DFT results

We ran PET-OMat-S (machine-learned potential) on antiperovskite Ti3TlN and found that its unit cell volume (5 atoms) is 74.85 Å³. When Mg2RhCu2 (R-3m) is calculated with r2SCAN, the unit cell volume (hexagonal axes) is 213.9 Å³, the number of atoms in the cell is 15 and the volume per atom is 14.26 Å³. We ran r²SCAN+rVV10 on TiRu2P3 (Pnma) and found that its unit-cell volume (48 atoms) is 682.1 Å³. We ran HSE12 on CoRuCu10 (Cm) (remark: doubtful) and found that its unit cell volume (24 atoms) is 295.7 Å³. When Li2ZnSnSe4 (Pc) is calculated with r2SCAN, the unit cell volume (Z = 2) is 398.4 Å³ and the volume per atom is 24.90 Å³. When Y3Sc2SiTe5 (C2/m) is calculated with PBEsol, the unit cell volume (22 atoms) is 624.2 Å³. We ran r2SCAN on chalcopyrite CuInS2 (I-42d) and found that its volume of the conventional unit cell (16 atoms) is 339.2 Å³. We ran PBE on AgAl (P-3m1) and found that its volume of the conventional unit cell (Z = 2) is 67.85 Å³.